First-principles data

compound & symmetry & system & theory & remark & result \\
\hline
Ba-Ca-Zn-Ag compound BaCa$_{3}$ZnAg & Imm2 & - & DFT (r2SCAN) & - & density of states within about 0.4 eV of the Fermi level 0.836 states/eV per atom; highest zone-centre vibration of the computed cell 180.0 cm⁻¹; energy of mixing from BaCa3Zn2 and BaCa3Ag2 in the P4mm structure 5.786 meV/atom \\
SbP & P-3m1 & - & r2SCAN+D4 & - & density of states within about 0.4 eV of the Fermi level 0.145 states/eV per atom \\
Sc-Ni-Ru-Ga compound Sc$_{2}$NiRuGa$_{2}$ & Pmma & superlattice with 1/1 periodicity & DFT (r2SCAN) & - & density of states within about 0.4 eV of the Fermi level 0.729 states/eV per atom \\
Fe-Ni-Al-Ga compound Fe$_{6}$Ni$_{8}$AlGa & Cmmm & - & HISS & doubtful: the cells may be in different spin or electronic states, so their differences needn't come from the stated change & density of states within about 0.4 eV of the Fermi level 0.303 states/eV per atom; spin polarisation near the Fermi level -29.94 %; largest spin moment on one atom 3.346 μB \\